Computed values

KRbS₂SeSn in P1̄ was studied in r²SCAN+rVV10, where its E_form equals -1.10 eV atom⁻¹.